Calculations on monoclinic Ba₈AuIn₂(0 0 1) (space group C2/m) (7.6 Å thin film) with vdW-DF2 yield an electron work function of 1.07 eV.
With DFT (r2SCAN), we obtain for rhombohedral HgVF₆ (space group R3̄) an elastic stiffness constant C11 of 34.5 GPa, an elastic stiffness constant C12 of 9.4 GPa, an elastic stiffness constant C13 of 20.1 GPa, an elastic stiffness constant C33 of 46.1 GPa, an elastic stiffness constant C44 of 19.3 GPa and an elastic stiffness constant C14 of -8.6 GPa.
Calculations on monoclinic La₃AuIn₃ (space group C2/m) with DFT (r2SCAN) yield a bulk resistivity times mean free path along the axis where the product is largest of 65.0 ×10⁻¹⁶ Ω m².
With HSE06+SOC, we obtain for GaAs/Al0.8125Ga0.1875As on In0.5Ga0.5P(001) a conduction-band offset (Al₀.₈₁₂₅Ga₀.₁₈₇₅As minus GaAs) of 0.213 eV, a valence-band offset (GaAs minus Al₀.₈₁₂₅Ga₀.₁₈₇₅As) of 0.485 eV, a computed bandgap of GaAs of 1.283 eV and a computed bandgap of Al₀.₈₁₂₅Ga₀.₁₈₇₅As of 1.981 eV.
With DFT (r2SCAN), we obtain for hexagonal Y₅Ni₃ (space group P6₃/mcm) a magnetic moment per atom of 0.00 μB/atom.
Calculations on magnesium(0001)/zinc blende-structured silicon carbide (110) with r2SCAN+rVV10 with HSE06 band edges yield an n-type Schottky barrier height of 0.66 eV. Experimentally, Mg on SiC (6H) has a Schottky barrier for electrons of 0.33 eV ((000-1) face, n-type, C-face, as-deposited contact).
Calculations on pyrochlore Y₂Ti₂O₇ with r2SCAN+U yield a computed Eg (direct) of 3.47 eV.
Calculations on rhombohedral AcAlF₆ (space group R3̄m) with r2SCAN shifted to the HSE06 gap yield a real part of the refractive index at 589 nm with the electric field perpendicular to c of 1.53 and a RI at 589 nm (along c) of 1.55.
With DFT (r2SCAN), we obtain for Al and Mn on each other's sites in τ-MnAl (space group P4/mmm) (charge: 0) a formation energy of a pair of neighbouring anti-site defects of 1.10 eV.
With hybrid DFT (HSE06), we obtain for RbAgThTe3 (space group Cmcm) a computed Eg (direct) of 1.94 eV, a computed band gap including spin-orbit coupling of 1.65 eV and a computed SOC-corrected minimum direct gap of 1.77 eV.
With DFT (r2SCAN), we obtain for BaZnSbF (space group P4/nmm) a Vzz(Ba) of 3.88 ×10²¹ V/m², a ηQ(Ba) of 0.00, a magnitude of CQ(Ba) of 22.1 MHz, a position of the highest-frequency peak in the barium NQR spectrum of 11.1 MHz, a Vzz(Zn) of -1.27 ×10²¹ V/m² and a ηQ(Zn) of 0.00.
Calculations on rhombohedral K₃Mn₂O₈(0001) (space group R3̄m) (outermost layer K, subsurface 3 O) with DFT (r2SCAN) yield a mean tensile surface stress (τ11 + τ22)/2 of 0.2 N/m.